Compound & Space group & Functional & Remark & Result \\
\hline
AlCu$_7$ & Fm$\bar{3}$m & r²SCAN & - & magnetic moment per formula unit 0.00 μB \\
In$_4$NiMg & Cmcm & r2SCAN+rVV10 & - & total magnetic moment per formula unit 0.00 μB \\
AlAuPd$_6$ & P4/mmm & r²SCAN & - & net moment per formula unit 0.00 μB \\
ZrMgSc$_2$B$_4$N$_2$ & R$\bar{3}$m & r²SCAN & - & net moment per formula unit 0.00 μB \\
Mn$_2$Ba$_3$O$_7$ & Imm2 & LAK & another spin order may be lower & net magnetic moment 6.0 μB/formula unit \\
AgZnIn4 & P4/nbm & r²SCAN & - & total magnetic moment 0.00 μB per formula unit \\
Ca3Sn2O7 & Cmcm & r²SCAN & - & net magnetic moment 0.00 μB per formula unit \\
Ti$_3$O$_3$N$_2$ & Cmcm & HSE & - & total magnetic moment 0.00 μB per formula unit \\
VRu2 & Immm & r²SCAN & - & magnetic moment 0.00 μB/formula unit \\
Zr$_7$B$_2$N$_6$ & P$\bar{3}$m1 & r²SCAN & - & magnetic moment per formula unit 0.00 μB \\
Ni3RuSb3 & P21/m & r2SCAN+rVV10 & - & magnetic moment 0.00 μB per formula unit \\
AlB2-type TaB2 & P6/mmm & r²SCAN & - & net moment per formula unit 0.00 μB \\
InPS4 & I-4 & r2SCAN0 & - & total magnetic moment 0.00 μB/formula unit \\
Ti$_8$K$_7$Te$_{16}$ & R$\bar{3}$m & r2SCAN+rVV10 & the magnetic order is undecided & magnetic moment per formula unit 7.00 μB \\
TaMnNi2 & P4/mmm & MS1 & - & net moment 1.89 μB/formula unit \\
V$_2$CoSe$_4$ & C2/m & r²SCAN & the magnetic order is undecided & total magnetic moment 0.00 μB/formula unit \\